DFT results

Y$_6$P$_5$S [#12]
functional: r²SCAN
interband ε$_2$ averaged over 800–2500 nm: 0.19

V$_2$Li$_2$Se$_3$S [#156]
functional: GGA-PBEsol
remark: without LO-TO splitting
top zone-centre optical mode: 432 1/cm